Simulation summary

r2SCAN meta-GGA gives Au2Mg2ScZn2 (R-3m) an EFG Vzz (Sc) of 0.84 ×10²¹ V/m², an asymmetry parameter η of the Sc EFG tensor of 0.00, a Sc quadrupolar coupling constant CQ (absolute value) of 4.49 MHz, a highest Sc NQR frequency of 0.961 MHz, an EFG Vzz (Mg) of -0.46 ×10²¹ V/m² and an asymmetry parameter η of the Mg EFG tensor of 0.00.
r2SCAN meta-GGA predicts that HfNi2Sc (Amm2) has an EFG Vzz (Sc) of -0.89 ×10²¹ V/m², an asymmetry parameter η of the Sc EFG tensor of 0.69, a Sc quadrupolar coupling constant CQ (absolute value) of 4.75 MHz, a highest Sc NQR frequency of 0.967 MHz, an EFG Vzz (Hf) of 4.04 ×10²¹ V/m² and an asymmetry parameter η of the Hf EFG tensor of 0.32.
r2SCAN meta-GGA gives Ga3Mg2Zn2 (C2/m) an EFG Vzz (Mg) of -0.68 ×10²¹ V/m², an asymmetry parameter η of the Mg EFG tensor of 0.62, a Mg quadrupolar coupling constant CQ (absolute value) of 3.27 MHz, a highest Mg NQR frequency of 0.920 MHz, an EFG Vzz (Zn) of -2.26 ×10²¹ V/m² and an asymmetry parameter η of the Zn EFG tensor of 0.78.
r2SCAN meta-GGA gives CaPdSi2Zn (I-4m2) an EFG Vzz (Ca) of 0.51 ×10²¹ V/m², an asymmetry parameter η of the Ca EFG tensor of 0.00, a Ca quadrupolar coupling constant CQ (absolute value) of 0.499 MHz, a highest Ca NQR frequency of 0.107 MHz, an EFG Vzz (Pd) of -1.41 ×10²¹ V/m² and an asymmetry parameter η of the Pd EFG tensor of 0.00.